First-principles data

In₂GaAlN₄ in R3m was studied in r2SCAN, where its unit-cell volume (hexagonal axes) equals 316.4 Å³, its number of atoms in the cell equals 24 and its volume per atom equals 13.18 Å³. Within r2SCAN+rVV10, AuGeP in P2₁3 is found to have a unit-cell volume of 216.0 Å³, a number of atoms in the cell of 12 and a volume per atom of 18.00 Å³. Cs2NaCaH5 in I4mm was studied in r2SCAN+rVV10, where its unit-cell volume equals 398.2 Å³ and its number of atoms in the cell equals 18. Cs2LiInCl4 in P4mm was studied in PET-OMat-S (machine-learned potential), where its unit-cell volume equals 299.3 Å³ and its number of atoms in the cell equals 8. BaNa₂S₂ in P3̄m1 was studied in PBE, where its unit-cell volume equals 137.5 Å³ and its number of atoms in the cell equals 5. Ta₂CuNiAl₈ in P4/mmm was studied in r2SCAN, where its unit-cell volume (Z = 1) equals 223.1 Å³ and its volume per atom equals 18.59 Å³. Within PBE, TaW₂N₃ in P6̄m2 is found to have a unit-cell volume (6 atoms) of 63.16 Å³ and a volume per atom of 10.53 Å³. Within SevenNet-0 (machine-learned potential), Hf₂CN in Pmmn is found to have a unit-cell volume (Z = 2) of 97.03 Å³ and a volume per atom of 12.13 Å³. Na₂TeBr₄I₂ in C2/m was studied in PET-OMAD-S+D3(BJ) (machine-learned potential), where its unit-cell volume (18 atoms) equals 549.3 Å³. Within PBEsol, Ga₆Al₂P₅Sb₃ in R3m is found to have a unit-cell volume (hexagonal axes) of 1118 Å³, a number of formula units Z of 3 and a volume per atom of 23.29 Å³. Within r2SCAN, cadmium(II) sulfide in P6₃mc is found to have a unit-cell volume (Z = 10) of 507.8 Å³ and a volume per atom of 25.39 Å³. Within HSE12, HfTaCu in P4/nmm is found to have a unit-cell volume of 104.7 Å³ and a number of formula units Z of 2.